{"compound": "quartz-type germania", "system": "complex formed by Al at the Ge position and Al at the Ge position", "method": "HSE06", "remark": "the host may rearrange around Al_Ge–Al_Ge(+1); a lower state of Al_Ge–Al_Ge(+1) may be missing", "net spin moment at charge +1 [μB]": 1}
{"compound": "β-silicon nitride", "system": "complex formed by P at the Si position and B at the Si position", "method": "HSE06", "net spin moment at charge +1 [μB]": 1, "net spin moment at charge 0 [μB]": 0, "net spin moment at charge -2 [μB]": 0}
{"compound": "beta-gallium(III) oxide", "space_group": "C2/m", "system": "complex formed by N at the O position and Al at the Ga position", "method": "HSE06", "remark": "Al_Ga–N_O(+4) has rearranged away from the named sites; the host may rearrange around Al_Ga–N_O(+4)", "net spin moment at charge +4 [μB]": 1}